Computed values

Compound & Space group & Case & Functional & Remark & Result & experiment \\
\hline
orthorhombic ScMgInGa & Pmmm, orthorhombic & - & r2SCAN & - & elastic constant (C44) 59.2 GPa; elastic constant (C55) 56.1 GPa; elastic constant (C66) 52.2 GPa & - \\
trigonal HfZr$_3$Pt$_2$N$_2$ & P3m1, trigonal & - & PBEsol & - & lowest optical phonon at the zone centre (negative if imaginary) 56.52 cm⁻¹ & - \\
Gd3GaO & Pm-3m & - & HSE06 & doubtful: it includes the strain energy of another functional's geometry & formation energy -1.4 eV/atom & - \\
orthorhombic Ta$_3$CoB$_7$ & Cmcm, orthorhombic & - & r2SCAN & - & permittivity at 633 nm (ε1) -1.2; permittivity at 633 nm (ε2) 27 & - \\
Cu2GaAlSe4 & I-4 & - & r2SCAN & - & bulk over shear modulus 2.22; longitudinal sound speed 4.69 km/s; transverse sound speed 2.48 km/s; mean sound speed 2.78 km/s; Debye temperature 296 K; minimum lattice thermal conductivity 0.69 W/(m K) & - \\
MgBeSe2 & Cm & electrons & HSE06 + spin-orbit coupling & - & Seebeck coefficient at 900 K (doping 1e+18 per cm³) -637 μV/K; Seebeck coefficient at 900 K (doping 1e+19 per cm³) -439 μV/K; Seebeck coefficient at 900 K (doping 1e+20 per cm³) -246 μV/K; Seebeck coefficient at 900 K (doping 1e+21 per cm³) -86 μV/K & - \\
zircon-type LuVO4 & I41/amd & - & r2SCAN & - & elastic constant (C11) 275 GPa; elastic constant (C12) 56.2 GPa; elastic constant (C13) 95.2 GPa; elastic constant (C33) 326 GPa; elastic constant (C44) 50.2 GPa; elastic constant (C66) 23.7 GPa & - \\
tetragonal CuZn$_2$AlSe$_4$ & I$\bar{4}$2m, tetragonal & $\mathrm{V_{Cu}}$ & DD-RSH-CAM & - & transition level above valence band (0/-1) 0.11 eV; transition level below conduction band (0/-1) 2.88 eV & - \\
B2 PrMg(111) on top of InSe(0001) [P$\bar{6}$m2] & - & - & r²SCAN+rVV10 & - & shortest distance across 2.58 Å; interface dipole -1.61 eV & - \\
monoclinic Sr$_2$Bi$_2$O$_2$Se$_3$ & C2/m, monoclinic & - & r²SCAN + spin-orbit coupling & The undoped crystal's own electrons and holes change the coefficient by 10 μV/K or more up to 10¹⁸ per cm³ at 900 K, and the second set's often at heavier doping and lower temperature too. Those values hang on the gap, and on giving electrons and holes the same relaxation time. r2SCAN usually makes a gap too narrow. HSE06 gives these bands a gap of 1.24 eV & undoped carriers of each sign (600 K) 3.7e+15 per cm³; undoped carriers of each sign (900 K) 2.1e+17 per cm³ & - \\
tetragonal Ba$_3$Tc$_2$O$_7$ & I4/mmm, tetragonal & - & r2SCAN & - & field gradient Vzz (Tc) -3.12 ×10²¹ V/m²; field gradient's asymmetry (Tc) 0.00; quadrupole coupling size (Tc) 9.73 MHz; highest NQR line (Tc) 1.62 MHz & - \\
YSeO3F & P21/m & - & HSE06+BSE & - & binding energy of the lowest direct exciton 1.566 eV; energy of the lowest bright exciton 4.148 eV; refractive index at 589 nm with excitons 1.813 & - \\
hexagonal Ta$_6$MnSn$_2$ & P$\bar{6}$2m, hexagonal & - & r2SCAN & - & computed band gap 0.0 eV & - \\
triclinic Sb$_8$Se$_3$S$_9$ & P$\bar{1}$, triclinic & $\mathrm{S_{Sb}}$, 2i site at (0.36, 0.17, 0.47) & r²SCAN+rVV10 with HSE06 band edges & - & transition level above valence band (+1/-1) 0.56 eV; transition level below conduction band (+1/-1) 1.12 eV & - \\
orthorhombic BaCuAsS$_3$ & Pbam, orthorhombic & - & r²SCAN shifted to the HSE06 gap & - & refractive index at long wavelengths 2.42; electronic permittivity 5.87; refractive index at 589 nm 2.61; birefringence at long wavelengths 0.062; birefringence at 589 nm 0.070; onset of direct absorption at 1 per μm 2.53 eV & - \\
monoclinic Hf$_3$NiSi$_3$ & C2/m, monoclinic & - & HSE06 & - & computed band gap 0.0 eV & - \\
hexagonal InGa & P$\bar{6}$m2, hexagonal & - & TPSS & - & computed band gap 0.0 eV & - \\
orthorhombic Sc$_2$Mo$_3$Si$_4$ & Pnma, orthorhombic & negative charge carriers (e⁻) & r²SCAN + spin-orbit coupling & The undoped crystal's own electrons and holes change the coefficient by 10 μV/K or more up to 10²¹ per cm³ at 300 K, up to 10²¹ at 600 K and up to 10²¹ at 900 K, and the second set's often at heavier doping and lower temperature too. Those values, of which some even have their sign reversed, hang on the overlap, and on giving electrons and holes the same relaxation time. HSE06 gives these bands no gap & Seebeck coefficient at 600 K (doping 1e+18 per cm³) -4 μV/K; Seebeck coefficient at 600 K (doping 1e+19 per cm³) -5 μV/K; Seebeck coefficient at 600 K (doping 1e+20 per cm³) -10 μV/K; Seebeck coefficient at 600 K (doping 1e+21 per cm³) -54 μV/K & - \\
monoclinic K$_2$HfBr$_6$ & P2$_1$/c, monoclinic & - & HSE06 & - & computed band gap 4.5 eV & - \\
orthorhombic Mg$_3$VN$_3$ & Cmcm, orthorhombic & - & r²SCAN shifted to the HSE06 gap & - & onset of direct absorption at 10 per μm 1.42 eV; efficiency of an ideal solar cell 0.5 μm thick by direct absorption 33.4 % & - \\
Y2Se2S & C2/m & - & r²SCAN+rVV10 & - & electrons per atom (filled shells, Y 4d) 1.8; electrons per atom (filled shells, Se 4p) 4.7; band centre from the valence band top (filled shells, Se 4p) -1.85 eV; electrons per atom (filled shells, S 3p) 4.7; band centre from the valence band top (filled shells, S 3p) -1.41 eV & - \\
orthorhombic CaAu$_2$GeS$_4$ & I222, orthorhombic & - & r²SCAN+rVV10 & - & electron mass (along b) 0.23 m_e; electron mass (along a) 0.28 m_e; electron mass (along c) 0.58 m_e & - \\
monoclinic Y$_3$Au$_2$In$_4$ & C2/m, monoclinic & - & r2SCAN & - & electrons per atom (filled shells, In 5p) 2.4; band centre from the Fermi level (filled shells, In 5p) -2.88 eV & - \\
tetragonal MoO(PO$_4$) & P4/n, tetragonal & $\mathrm{V_{O}}^{×}$, O-rich chemical potential, lattice site 2c, frac. coords. [0.25, 0.25, 0.71] & r²SCAN+U+rVV10 & - & change of net moment 2 μB & - \\
gamma′-Ni$_3$Al & Pm$\bar{3}$m, cubic & uniaxial strain ∥ [001]: +2% & HSE06 & - & computed band gap 0.0 eV & unstrained Ni3Al (Cu3Au type, Pm-3m): band gap = 0 eV (a metal, no gap) \\
tetragonal Sr$_2$Ag$_4$SnBi$_3$ & P$\bar{4}$m2, tetragonal & - & r²SCAN+rVV10 & - & density 8.29 g/cm³ & - \\
cubic Cr$_3$Ge & Pm$\bar{3}$n, cubic & - & r2SCAN & - & formation energy 0.0 eV/atom & - \\
tetragonal Ba$_2$CuZnO$_4$ & P4/mmm, tetragonal & - & PBEsol & - & elastic constant C33 106.3 GPa; elastic constant C44 11.77 GPa; Poisson's ratio (Hill average) 0.342; longitudinal speed of sound in a polycrystal 4.366 km/s; transverse speed of sound in a polycrystal 2.139 km/s; elastic Debye temperature 277.9 K & - \\
monoclinic FeAsP & P2$_1$/c, monoclinic & holes in the valence band & r²SCAN + spin-orbit coupling & The undoped crystal's own electrons and holes change the coefficient by 10 μV/K or more up to 10¹⁹ per cm³ at 600 K and up to 10²⁰ at 900 K, and the second set's often at heavier doping and lower temperature too. Those values, of which some even have their sign reversed, hang on the gap, and on giving electrons and holes the same relaxation time. r2SCAN usually makes a gap too narrow & Seebeck coefficient at 300 K (doping 1e+18 per cm³) 722 μV/K; Seebeck coefficient at 300 K (doping 1e+19 per cm³) 524 μV/K; Seebeck coefficient at 300 K (doping 1e+20 per cm³) 328 μV/K; Seebeck coefficient at 300 K (doping 1e+21 per cm³) 145 μV/K & - \\
hexagonal TaPtGa & P6$_3$/mmc, hexagonal & - & r2SCAN & - & volume 16 Å³/atom & - \\
trigonal Si$_6$GeSn$_5$ & P3m1, trigonal & - & PET-MAD-S 1.6 (machine-learned potential) & - & elastic constant C44 27.06 GPa; Poisson's ratio (Hill average) 0.270; Vickers hardness (empirical estimate) 4.977 GPa; longitudinal speed of sound in a polycrystal 4.885 km/s; transverse speed of sound in a polycrystal 2.741 km/s; elastic Debye temperature 305.3 K & - \\
triclinic C$_8$H$_{34}$Co$_4$N$_4$O$_{18}$P$_6$ & P$\bar{1}$, triclinic & - & r²SCAN+rVV10 & - & elastic constant (C11) 29.7 GPa; elastic constant (C12) 17.1 GPa; elastic constant (C13) 13.6 GPa; elastic constant (C22) 36.6 GPa; elastic constant (C23) 15.3 GPa; elastic constant (C33) 27.1 GPa & - \\